Simulation summary

Q: What does PBEsol give for Cu3S8Ti3 [R-3m, No. 166]?
A: The conventional cell volume (hexagonal axes, Z = 3) is 716.4 Å³.

Q: What does LAK give for OSc6Sn2 [Fm-3m, No. 225]?
A: The unit-cell volume (36 atoms) is 744.1 Å³.